Computed values

PBEsol run on beta-Co finished: unit cell volume (4 atoms) = 41.48 Å³
PBEsol run on rhombohedral BaTiO3 finished: cell volume V (hexagonal axes) = 190.4 Å³, number of formula units Z = 3